Simulation summary

Er2NO in R-3m
functional: PBEsol
remark: not the ground state
cell volume V (hexagonal axes, Z = 3): 162.5 Å³
volume per atom: 13.54 Å³

CdO7PbSi2 in C2
functional: PBE+D3(BJ)
unit cell volume: 280.6 Å³
number of atoms in the cell: 22

InV2 in I4/mmm
functional: r2SCAN+SOC
unit-cell volume (6 atoms): 95.18 Å³

NNi2Si2Sr in I4/mmm
functional: r2SCAN
unit cell volume (12 atoms): 173.4 Å³

Mg2O3Zn in I4/mmm
functional: MACE-MPA-0 (machine-learned potential)
cell volume V (12 atoms): 118.1 Å³

Ag2As2BaSr in P-3m1
functional: PET-MAD-S 1.6+D3(BJ) (machine-learned potential)
unit cell volume: 153.8 Å³
number of formula units Z: 1

C6HgN6Ni in Fm-3m
functional: SG4
unit-cell volume: 1243 Å³
number of formula units Z: 4

In3MgSr in I-4m2
functional: r2SCAN
unit cell volume: 279.4 Å³
number of formula units Z: 2
volume per atom: 27.94 Å³